trigonal Nb2SSe3 in P3m1, trigonal by PBE+D3(BJ) → cell volume 123.4 Å³, number of formula units Z 1